First-principles data

| Crystal | Space group | Method | Remark | Net moment per formula unit [μB] |
|---|---|---|---|---|
| SnCaBa | P6_3/mmc, no. 194 | r2SCAN meta-GGA | - | 0.00 |
| Pt3Cs2Ge2Si2 | I222, no. 23 | r2SCAN+rVV10 | - | 0.00 |
| CrZr4NbN6 | P-3m1 | LAK | another spin order may be lower | 2.08 |
| Ga7Si8AsO28 | P1 | r2SCAN meta-GGA | - | 0.00 |
| NbTaSb2 | I4/mmm, no. 139 | r2SCAN+rVV10 | - | 0.00 |
| L10 MnIr | - | vdW-DF-C09 | - | 0.00 |
| BiScBa3Sb2 | C2/m, no. 12 | r2SCAN meta-GGA | - | 0.00 |
| NiLiBr4 | I-4, no. 82 | DD-RSH-CAM | - | 0.00 |
| Zn2AuMn3 | Cmmm, no. 65 | RPBE | another spin order may be lower | 9.99 |
| WLaBaLiO6 | I-4, no. 82 | HSE06 hybrid DFT | - | 0.00 |
| La2GeI2 | P-3m1, no. 164 | vdW-DF-cx | - | 0.00 |
| Au3LaC3 | R-3m, no. 166 | r2SCAN meta-GGA | - | 0.00 |
| AlScSi | Cmcm, no. 63 | r2SCAN meta-GGA | - | 0.00 |
| Mg6Sr3Si5 | P6_3/m, no. 176 | r2SCAN meta-GGA | - | 0.00 |
| NiW3P2 | P2_1/m, no. 11 | r2SCAN meta-GGA | - | 0.00 |
| NiPbNa2O4 | P2/m, no. 10 | r2SCAN+U | - | 0.00 |
| AlPd3PtNi3 | C2/c, no. 15 | DFT (PBEsol) | doubtful; another spin order may be lower | 1.97 |
| NiPdO | P4/mmm | r2SCAN meta-GGA | - | 0.00 |
| Ru2MnTi | P4/mmm, no. 123 | r2SCAN-L | other calculations of this phase find no net moment | 3.25 |
| VZr2HfO8 | P-4m2, no. 115 | DFT (PBEsol) | another spin order may be lower | 1.00 |
| RbBBrF3 | Pmn21 | r2SCAN+rVV10 | - | 0.00 |
| Al9Rh2Ba | P6/mmm, no. 191 | r2SCAN meta-GGA | - | 0.00 |
| BeCaBCN | Fmmm, no. 69 | r2SCAN meta-GGA | - | 0.00 |
| L21 MnCo2Sb | - | DFT-LDA | - | 5.44 |